{"compound": "CaRh6Sn6", "space_group": "Immm", "method": "DFT-r2SCAN", "conventional cell volume [Å³]": 477.6, "number of atoms in the cell": 26}
{"compound": "LaGa₂Si₂", "space_group": "P3̄m1, #164", "method": "WC", "conventional cell volume (Z = 1) [Å³]": 107.2}
{"compound": "Al13Ti3O21", "space_group": "R-3", "method": "DFT-r2SCAN", "conventional cell volume (hexagonal axes) [Å³]": 1987, "number of atoms in the cell": 222}
{"compound": "Si₃H₃OBr₇·H₂O", "space_group": "P1, #1", "method": "r2SCAN+D4", "conventional cell volume [Å³]": 417.4, "number of atoms in the cell": 17}
{"compound": "BaTiS2H2", "space_group": "Pmm2", "method": "PET-OMat-S (machine-learned potential)", "conventional cell volume (Z = 1) [Å³]": 93.47, "volume per atom [Å³]": 15.58}
{"compound": "Ni2AlSi2", "space_group": "P-3m1", "method": "DFT-HSE06", "conventional cell volume [Å³]": 62.42, "number of atoms in the cell": 5}
{"compound": "BaGeN₂", "space_group": "P4/nmm, #129", "method": "DFT-HSE06", "conventional cell volume (8 atoms) [Å³]": 122.3}
{"compound": "Pd₃Zn₃As₂", "space_group": "Pmm2, #25", "method": "MACE-MPA-0 (machine-learned potential)", "conventional cell volume (8 atoms) [Å³]": 126.0}